Computed values

Crystal & Space group & Theory & Result \\
\hline
Yb-Cu-Al compound Yb$_{2}$Cu$_{2}$Al & Immm & r2SCAN & field gradient Vzz (Cu) 5.46 ×10²¹ V/m²; field gradient's asymmetry (Cu) 0.00; quadrupole coupling size (Cu) 29.1 MHz; highest NQR line (Cu) 14.5 MHz; field gradient Vzz (Al) 1.22 ×10²¹ V/m²; field gradient's asymmetry (Al) 0.21 \\
Hf-Nb-Al compound Hf$_{3}$NbAl$_{8}$ & R3m & r2SCAN & field gradient Vzz (Nb) 0.24 ×10²¹ V/m²; field gradient's asymmetry (Nb) 0.00; quadrupole coupling size (Nb) 1.86 MHz; highest NQR line (Nb) 0.310 MHz \\
Sc-Mg-Co compound Sc$_{4}$MgCo & F$\bar{4}$3m & r2SCAN & field gradient Vzz (Mg) -0.53 ×10²¹ V/m²; field gradient's asymmetry (Mg) 0.00; quadrupole coupling size (Mg) 2.56 MHz; highest NQR line (Mg) 0.767 MHz; field gradient Vzz (Co) 7.05 ×10²¹ V/m²; field gradient's asymmetry (Co) 0.00 \\
C12H34Cl2N4O2P2Pt & P-1 & r²SCAN+rVV10 & field gradient Vzz (P) -5.37 ×10²¹ V/m²; field gradient's asymmetry (P) 0.09; field gradient Vzz (O) -13.9 ×10²¹ V/m²; field gradient's asymmetry (O) 0.81; quadrupole coupling size (O) 8.60 MHz; highest NQR line (O) 2.35 MHz \\
C1 Mo2 Pu1 Si2 & P4/mmm & r2SCAN & field gradient Vzz (Mo) 16.4 ×10²¹ V/m²; field gradient's asymmetry (Mo) 0.67; quadrupole coupling size (Mo) 8.71 MHz; highest NQR line (Mo) 2.44 MHz; field gradient Vzz (Si) 1.22 ×10²¹ V/m²; field gradient's asymmetry (Si) 0.00 \\
Ag1 O6 Pt1 Sb1 & P$\bar{3}$1c & r2SCAN & field gradient Vzz (O) -12.8 ×10²¹ V/m²; field gradient's asymmetry (O) 0.39; quadrupole coupling size (O) 7.93 MHz; highest NQR line (O) 2.31 MHz \\
KFeIrP2 & I-4m2 & r2SCAN & field gradient Vzz (K) -1.27 ×10²¹ V/m²; field gradient's asymmetry (K) 0.05; quadrupole coupling size (K) 1.85 MHz; highest NQR line (K) 0.925 MHz \\
silver chromium plutonium oxide (AgCrPuO$_{6}$) & P$\bar{3}$1c & r²SCAN+U & field gradient Vzz (Ag) 0.94 ×10²¹ V/m²; field gradient's asymmetry (Ag) 0.00; field gradient Vzz (Cr) -1.98 ×10²¹ V/m²; field gradient's asymmetry (Cr) 0.00; quadrupole coupling size (Cr) 7.19 MHz; highest NQR line (Cr) 3.59 MHz \\
B1 Br4 Cs1 & Cmcm & r²SCAN+rVV10 & field gradient Vzz (Cs) 2.47 ×10²¹ V/m²; field gradient's asymmetry (Cs) 0.61; quadrupole coupling size (Cs) 0.205 MHz; highest NQR line (Cs) 0.042 MHz; field gradient Vzz (B) -0.008 ×10²¹ V/m²; field gradient's asymmetry (B) 0.80 \\
Al2 C1 O1 & I$\bar{4}$2d & r2SCAN & field gradient Vzz (Al) -6.33 ×10²¹ V/m²; field gradient's asymmetry (Al) 0.39; quadrupole coupling size (Al) 22.4 MHz; highest NQR line (Al) 6.55 MHz; field gradient Vzz (C) -0.54 ×10²¹ V/m²; field gradient's asymmetry (C) 0.00 \\
strontium rhodium zirconium oxide (Sr$_{2}$RhZrO$_{6}$) & P$\bar{1}$ & r2SCAN & field gradient Vzz (Sr) -2.46 ×10²¹ V/m²; field gradient's asymmetry (Sr) 0.46; quadrupole coupling size (Sr) 18.1 MHz; highest NQR line (Sr) 2.97 MHz; field gradient Vzz (Rh) -1.54 ×10²¹ V/m²; field gradient's asymmetry (Rh) 0.64 \\
terbium nickel germanide (TbNiGe$_{2}$) & Cmcm & r2SCAN & field gradient Vzz (Ni) -0.98 ×10²¹ V/m²; field gradient's asymmetry (Ni) 0.26; quadrupole coupling size (Ni) 3.84 MHz; highest NQR line (Ni) 1.94 MHz \\
cerium nickel germanide (Ce$_{3}$NiGe$_{2}$) & Pnma & r2SCAN & field gradient Vzz (Ni) 8.15 ×10²¹ V/m²; field gradient's asymmetry (Ni) 0.29; quadrupole coupling size (Ni) 31.9 MHz; highest NQR line (Ni) 16.2 MHz \\
KNa2AgCl4 & Cmcm & r²SCAN+rVV10 & field gradient Vzz (K) -0.67 ×10²¹ V/m²; field gradient's asymmetry (K) 0.08; quadrupole coupling size (K) 0.982 MHz; highest NQR line (K) 0.492 MHz; field gradient Vzz (Na) 0.55 ×10²¹ V/m²; field gradient's asymmetry (Na) 0.21 \\
PaHCl6 & P-1 & r²SCAN+rVV10 & field gradient Vzz (Pa) 30.0 ×10²¹ V/m²; field gradient's asymmetry (Pa) 0.09; field gradient Vzz (H) 0.54 ×10²¹ V/m²; field gradient's asymmetry (H) 0.16; quadrupole coupling size (H) 0.038 MHz; highest NQR line (H) 0.030 MHz \\
C$_{12}$H$_{12}$AgK$_{5}$N$_{2}$O$_{22}$S$_{4}$ & P$\bar{1}$ & r²SCAN+rVV10 & field gradient Vzz (Ag) -13.4 ×10²¹ V/m²; field gradient's asymmetry (Ag) 0.78; field gradient Vzz (N) -2.19 ×10²¹ V/m²; field gradient's asymmetry (N) 0.79; quadrupole coupling size (N) 1.08 MHz; highest NQR line (N) 1.02 MHz \\
potassium terbium indium chloride (KTbIn$_{2}$Cl$_{6}$) & R3 & r²SCAN+rVV10 & field gradient Vzz (K) 1.79 ×10²¹ V/m²; field gradient's asymmetry (K) 0.00; quadrupole coupling size (K) 2.61 MHz; highest NQR line (K) 1.31 MHz \\
Cl$_{6}$Hg$_{2}$TlU & Fm$\bar{3}$m & r²SCAN+U & field gradient Vzz (Tl) -0.022 ×10²¹ V/m²; field gradient's asymmetry (Tl) 0.00; field gradient Vzz (Hg) 0.00 ×10²¹ V/m²; field gradient Vzz (U) 0.00 ×10²¹ V/m²; field gradient Vzz (Cl) 7.29 ×10²¹ V/m²; field gradient's asymmetry (Cl) 0.00 \\
C$_{5}$H$_{4}$CdN$_{10}$ & P$\bar{1}$ & r²SCAN+rVV10 & field gradient Vzz (Cd) -3.59 ×10²¹ V/m²; field gradient's asymmetry (Cd) 0.95 \\
Sr-Pd compound SrPd & Cmcm & r2SCAN & field gradient Vzz (Sr) -2.24 ×10²¹ V/m²; field gradient's asymmetry (Sr) 0.26; quadrupole coupling size (Sr) 16.6 MHz; highest NQR line (Sr) 2.74 MHz \\
Gd-Rh compound Gd$_{7}$Rh$_{3}$ & P6$_{3}$mc & r2SCAN & field gradient Vzz (Rh) 8.81 ×10²¹ V/m²; field gradient's asymmetry (Rh) 0.65 \\
Br1 F1 V1 & C2/m & r²SCAN+U+rVV10 & field gradient Vzz (Br) -6.09 ×10²¹ V/m²; field gradient's asymmetry (Br) 0.78; quadrupole coupling size (Br) 45.5 MHz; highest NQR line (Br) 24.9 MHz; field gradient Vzz (F) -5.94 ×10²¹ V/m²; field gradient's asymmetry (F) 0.33 \\
scandium cobalt iridium boride (Sc$_{2}$CoIr$_{5}$B$_{2}$) & P4/mbm & r2SCAN & field gradient Vzz (B) 0.38 ×10²¹ V/m²; quadrupole coupling size (B) 0.371 MHz; highest NQR line (B) 0.187 MHz \\
calcium ruthenium boride (Ca$_{2}$RuB$_{10}$) & Pbam & r2SCAN & field gradient Vzz (Ca) 1.32 ×10²¹ V/m²; field gradient's asymmetry (Ca) 0.02; quadrupole coupling size (Ca) 1.30 MHz; highest NQR line (Ca) 0.279 MHz; field gradient Vzz (Ru) -22.4 ×10²¹ V/m²; field gradient's asymmetry (Ru) 0.25 \\
Ti-Fe-Co compound TiFeCo$_{2}$ & P4/mmm & r2SCAN & field gradient Vzz (Co) -1.05 ×10²¹ V/m²; field gradient's asymmetry (Co) 0.00; quadrupole coupling size (Co) 10.7 MHz; highest NQR line (Co) 2.29 MHz \\
Pd3 S1 Se2 & P4$_{2}$/mbc & r2SCAN & field gradient Vzz (Se) 6.05 ×10²¹ V/m²; field gradient's asymmetry (Se) 0.57; field gradient Vzz (S) -2.91 ×10²¹ V/m²; field gradient's asymmetry (S) 0.24; quadrupole coupling size (S) 4.88 MHz; highest NQR line (S) 2.47 MHz \\
Ni-Pt-Al compound Ni$_{3}$Pt$_{3}$Al$_{2}$ & Pmmm & r2SCAN & field gradient Vzz (Al) 0.43 ×10²¹ V/m²; quadrupole coupling size (Al) 1.52 MHz; highest NQR line (Al) 0.454 MHz \\
C2 Hf3 N1 & Immm & r2SCAN & field gradient Vzz (C) 0.19 ×10²¹ V/m²; field gradient's asymmetry (C) 0.66; field gradient Vzz (N) 0.48 ×10²¹ V/m²; field gradient's asymmetry (N) 0.75; quadrupole coupling size (N) 0.238 MHz; highest NQR line (N) 0.223 MHz \\
Fr3GeS3 & C2/m & r²SCAN+rVV10 & field gradient Vzz (Ge) -2.89 ×10²¹ V/m²; field gradient's asymmetry (Ge) 0.07; quadrupole coupling size (Ge) 13.7 MHz; highest NQR line (Ge) 2.28 MHz \\
Co-Ni compound Co$_{25}$Ni$_{4}$ & I$\bar{4}$3m & r2SCAN & field gradient Vzz (Ni) -0.46 ×10²¹ V/m²; field gradient's asymmetry (Ni) 0.00; quadrupole coupling size (Ni) 1.79 MHz; highest NQR line (Ni) 0.896 MHz \\
Na2ReF6 & P42/mnm & r2SCAN & field gradient Vzz (Na) 0.49 ×10²¹ V/m²; field gradient's asymmetry (Na) 0.70; quadrupole coupling size (Na) 1.24 MHz; highest NQR line (Na) 0.669 MHz; field gradient Vzz (Re) 7.25 ×10²¹ V/m²; field gradient's asymmetry (Re) 0.47 \\
actinium aluminum vanadium oxide (Ac$_{2}$AlVO$_{6}$) & C2/m & r²SCAN+U & field gradient Vzz (Al) -0.28 ×10²¹ V/m²; field gradient's asymmetry (Al) 0.01; quadrupole coupling size (Al) 0.983 MHz; highest NQR line (Al) 0.295 MHz; field gradient Vzz (Ac) 3.98 ×10²¹ V/m²; field gradient's asymmetry (Ac) 0.21 \\